When a Mg-for-Ga substitution in chalcopyrite AlGaP2 (at the defect's most favorable μ limit) is calculated with r²SCAN with HSE06 band edges, the ΔE_f(q = 0) with the Fermi energy at the VBM is 1.62 eV and the ΔE_f(q = -1) with the Fermi energy at the VBM is 1.71 eV.

We ran r²SCAN+rVV10 with HSE06 band edges on antisite In on the Ag sublattice in tetragonal In3AgP2Se2 (P-4m2) (at the defect's most favorable μ limit) (remark: further charges may be stable) and found that its ΔE_f(q = +2) with the Fermi energy at the VBM is -0.89 eV, its ΔE_f(q = +1) with the Fermi energy at the VBM is 0.01 eV and its ΔE_f(q = 0) with the Fermi energy at the VBM is 0.94 eV.

We ran r²SCAN+rVV10 with HSE06 band edges on a vacant Sb site in orthorhombic AuNa2Sb (Cmcm) (at the defect's most favorable μ limit) and found that its ΔE_f(q = +2) with the Fermi energy at the VBM is 1.13 eV, its ΔE_f(q = +1) with the Fermi energy at the VBM is 0.61 eV and its ΔE_f(q = 0) with the Fermi energy at the VBM is 1.26 eV.

When La on Sr's site in SrCa3Ge2 (Pmc21) (in the growth that favours it most) is calculated with r²SCAN with HSE06 band edges, the ΔE_f(q = +1) with the Fermi energy at the VBM is -0.49 eV and the ΔE_f(q = 0) with the Fermi energy at the VBM is 0.31 eV.

When a F-for-Se substitution in hexagonal W3Te2Se4 (P-6m2) (Wyckoff position 2g (0, 0, 0.41), chemical potential limit giving the lowest defect formation energy) is calculated with r²SCAN+rVV10 with HSE06 band edges, the ΔE_f(q = 0) with the Fermi energy at the VBM is 2.09 eV and the ΔE_f(q = -1) with the Fermi energy at the VBM is 3.24 eV.

We ran r²SCAN+rVV10 with HSE06 band edges on a Mg-for-Y substitution in orthorhombic CdYCsSe3 (Cmcm) (at the defect's most favorable μ limit) and found that its ΔE_f(q = +1) with the Fermi energy at the VBM is 0.67 eV, its ΔE_f(q = 0) with the Fermi energy at the VBM is 0.79 eV and its ΔE_f(q = -1) with the Fermi energy at the VBM is 1.62 eV.

When antisite Te on the I sublattice in monoclinic BiTeI (P2_1/m) (μ_i fixed by the host's decomposition phases) is calculated with r²SCAN+rVV10 with HSE06 band edges (remark: further charges may be stable), the ΔE_f(q = 0) with the Fermi energy at the VBM is 0.97 eV and the ΔE_f(q = -1) with the Fermi energy at the VBM is 1.19 eV.

We ran r²SCAN with HSE06 band edges on an Al-for-Ge substitution in orthorhombic BaGe2 (4c position, (x, y, z) = (0.42, 0.25, 0.59), growth chemical potentials minimizing the defect's E_form) and found that its ΔE_f(q = 0) with the Fermi energy at the VBM is 1.16 eV and its ΔE_f(q = -1) with the Fermi energy at the VBM is 1.38 eV.

We ran r²SCAN with HSE06 band edges on a Zn-for-Mg substitution in antifluorite SnMg2 (at the defect's most favorable μ limit) and found that its ΔE_f(q = 0) with the Fermi energy at the VBM is 0.47 eV.

We ran r²SCAN+rVV10 with HSE06 band edges on I on Se's site in BiAl2Se4 (P4/nnc) (in the growth that favours it most) and found that its ΔE_f(q = +1) with the Fermi energy at the VBM is -0.50 eV, its ΔE_f(q = 0) with the Fermi energy at the VBM is 1.75 eV and its ΔE_f(q = -1) with the Fermi energy at the VBM is 4.13 eV.

When F on O's site in SrBe3O4 (P-62c) (site 2d at 2/3 1/3 0.25, in the growth that favours it most) is calculated with r²SCAN with HSE06 band edges, the ΔE_f(q = +1) with the Fermi energy at the VBM is -3.40 eV.

When a vacant Sb site in trigonal Mg2BaSb2 (P-3m1) (at the defect's most favorable μ limit) is calculated with r²SCAN+rVV10 with HSE06 band edges (remark: further charges may be stable), the ΔE_f(q = +3) with the Fermi energy at the VBM is 0.77 eV, the ΔE_f(q = +2) with the Fermi energy at the VBM is 0.58 eV, the ΔE_f(q = +1) with the Fermi energy at the VBM is 0.76 eV and the ΔE_f(q = 0) with the Fermi energy at the VBM is 2.10 eV.

When a La-for-Hg substitution in monoclinic Hg2SrO2Cl2 (P2_1/c) (Wyckoff 4e, x = 0.4, y = 0.67, z = 0.37, equilibrated with the competing phases the compound would decompose into) is calculated with r²SCAN with HSE06 band edges (remark: further charges may be stable), the ΔE_f(q = +1) with the Fermi energy at the VBM is -1.41 eV and the ΔE_f(q = -1) with the Fermi energy at the VBM is 4.40 eV.

When a vacant Ba site in cubic NbGaBa2O6 (Fm-3m) (at the defect's most favorable μ limit) is calculated with r²SCAN with HSE06 band edges, the ΔE_f(q = +2) with the Fermi energy at the VBM is 3.70 eV, the ΔE_f(q = 0) with the Fermi energy at the VBM is 4.90 eV, the ΔE_f(q = -1) with the Fermi energy at the VBM is 5.41 eV and the ΔE_f(q = -2) with the Fermi energy at the VBM is 6.21 eV.

We ran r²SCAN with HSE06 band edges on a Zr-for-Bi substitution in α-Bi2O3 (P2_1/c) (Wyckoff position 4e (0.46, 0.54, 0.72), at the chemical potential limit most favorable to the defect) (remark: further charges may be stable) and found that its ΔE_f(q = +1) with the Fermi energy at the VBM is -0.83 eV, its ΔE_f(q = 0) with the Fermi energy at the VBM is 1.91 eV and its ΔE_f(q = -1) with the Fermi energy at the VBM is 4.65 eV.

When a Ca-for-Y substitution in spinel MgY2S4 (at the defect's most favorable μ limit) is calculated with r²SCAN with HSE06 band edges (remark: further charges may be stable), the ΔE_f(q = +1) with the Fermi energy at the VBM is 1.79 eV, the ΔE_f(q = 0) with the Fermi energy at the VBM is 1.61 eV and the ΔE_f(q = -1) with the Fermi energy at the VBM is 2.11 eV.

We ran r²SCAN with HSE06 band edges on a F-for-S substitution in triclinic Mo3MgS4 (P-1) (most favourable growth environment for this defect, position 2i, (x, y, z) = (0.21, 0.67, 0.2)) and found that its ΔE_f(q = +1) with the Fermi energy at the VBM is 1.67 eV, its ΔE_f(q = -1) with the Fermi energy at the VBM is 3.23 eV, its ΔE_f(q = -2) with the Fermi energy at the VBM is 5.40 eV and its ΔE_f(q = -3) with the Fermi energy at the VBM is 7.77 eV.

We ran r²SCAN with HSE06 band edges on a La-for-Hg substitution in tetragonal ZnHgMg2S4 (I-42m) (at the defect's most favorable μ limit) (remark: further charges may be stable) and found that its ΔE_f(q = +1) with the Fermi energy at the VBM is -0.17 eV and its ΔE_f(q = -1) with the Fermi energy at the VBM is 5.38 eV.

We ran r²SCAN with HSE06 band edges on interstitial Li in monoclinic Sc2Se3 (C2/m) (at the defect's most favorable μ limit) and found that its ΔE_f(q = +1) with the Fermi energy at the VBM is -1.43 eV and its ΔE_f(q = 0) with the Fermi energy at the VBM is -0.04 eV.

When antisite Hg on the Se sublattice in cubic Hg3Se2Cl2 (I2_13) (at the defect's most favorable μ limit) is calculated with r²SCAN+rVV10 with HSE06 band edges, the ΔE_f(q = +2) with the Fermi energy at the VBM is -2.05 eV, the ΔE_f(q = +1) with the Fermi energy at the VBM is -0.26 eV, the ΔE_f(q = 0) with the Fermi energy at the VBM is 1.17 eV, the ΔE_f(q = -1) with the Fermi energy at the VBM is 3.96 eV, the ΔE_f(q = -2) with the Fermi energy at the VBM is 6.33 eV and the ΔE_f(q = -3) with the Fermi energy at the VBM is 9.39 eV.

When a Fe-for-Zn substitution in zinc-blende ZnS (F-43m) (at the defect's most favorable μ limit) is calculated with r²SCAN with HSE06 band edges, the ΔE_f(q = +1) with the Fermi energy at the VBM is -0.83 eV, the ΔE_f(q = 0) with the Fermi energy at the VBM is 0.26 eV and the ΔE_f(q = -1) with the Fermi energy at the VBM is 3.14 eV.

We ran r²SCAN+rVV10 with HSE06 band edges on a N-for-Se substitution in orthorhombic Sb4Se3S3 (Pmc2_1) (Wyckoff site 2a, (x, y, z) = (0, 0.05, 0.69), atomic chemical potentials minimizing the defect formation energy) (remark: further charges may be stable) and found that its ΔE_f(q = +3) with the Fermi energy at the VBM is 2.12 eV, its ΔE_f(q = +2) with the Fermi energy at the VBM is 2.93 eV, its ΔE_f(q = +1) with the Fermi energy at the VBM is 3.47 eV and its ΔE_f(q = -1) with the Fermi energy at the VBM is 3.02 eV.

When a vacant Se site in monoclinic Tl3BSe3 (P2_1/m) (4f site at (0.25, 0.58, 0.17), at the chemical potential limit giving the lowest defect formation energy) is calculated with r²SCAN+rVV10 with HSE06 band edges (remark: further charges may be stable), the ΔE_f(q = +2) with the Fermi energy at the VBM is 0.84 eV, the ΔE_f(q = +1) with the Fermi energy at the VBM is 1.84 eV and the ΔE_f(q = 0) with the Fermi energy at the VBM is 2.80 eV.

When Y vacancy in Y4Ga2O9 (P21/c) (site 4e at 0.41 0.63 0.06, in the growth that favours it most) is calculated with r²SCAN with HSE06 band edges (remark: further charges may be stable), the ΔE_f(q = +3) with the Fermi energy at the VBM is 3.53 eV, the ΔE_f(q = +2) with the Fermi energy at the VBM is 4.04 eV, the ΔE_f(q = +1) with the Fermi energy at the VBM is 4.80 eV, the ΔE_f(q = 0) with the Fermi energy at the VBM is 6.14 eV, the ΔE_f(q = -1) with the Fermi energy at the VBM is 7.57 eV and the ΔE_f(q = -2) with the Fermi energy at the VBM is 8.55 eV.